With a learned potential, harmonic, at constant volume, on a structure that the potential relaxed and DFT didn't, we obtain for BiAgSe2 (P-3m1, No. 164) a harmonic vibrational heat capacity at T = 298 K using a machine-learning force field (MLFF) of 98.0 J/(mol K).